Crystal & Symmetry & Method & Result \\
\hline
Ti6Ga2C & P4/mmm & DFT (r2SCAN) & volume of the unit cell 135.9 Å³; number of atoms in the cell 9 \\
Ag3Sb & Pm-3m & PET-OMat-S (machine-learned potential) & unit cell volume (Z = 1) 78.87 Å³ \\
Ge$_{4}$SSe$_{3}$ & P4/mmm, no. 123 & PET-OMat-S (machine-learned potential) & unit cell volume 176.7 Å³; number of formula units Z 1 \\
CsTbCdSe$_{3}$ & Cmcm, no. 63 & vdW-DF3-opt2 & cell volume (24 atoms) 740.2 Å³; volume per atom 30.84 Å³ \\